NdP₃O₉ in C222₁, orthorhombic
functional: DFT-r2SCAN
unit-cell volume: 702.0 Å³
number of formula units Z: 4
volume per atom: 13.50 Å³